{"compound": "Co2Pt5Ru3Si5", "space_group": "R3m", "method": "PET-OMat-S (machine-learned potential)", "volume of the conventional unit cell (hexagonal axes, Z = 3) [Å³]": 706.1}
{"compound": "Zr6MnAg", "space_group": "I4/mmm", "method": "r2SCAN", "unit cell volume (16 atoms) [Å³]": 339.7}
{"compound": "CoAgCu2", "space_group": "R-3m", "method": "EAM (force field)", "volume of the unit cell (hexagonal axes, 12 atoms) [Å³]": 160.4}
{"compound": "Li2BaSi2N4", "space_group": "P2/m", "method": "HSE06", "unit cell volume [Å³]": 127.7, "number of formula units Z": 1, "volume per atom [Å³]": 14.19}